1. Fe-Co-Ni compound Fe2Co3Ni3 [P4mm]: PET-OMat-S (machine-learned potential) conventional cell volume 88.01 Å³, number of atoms in the cell 8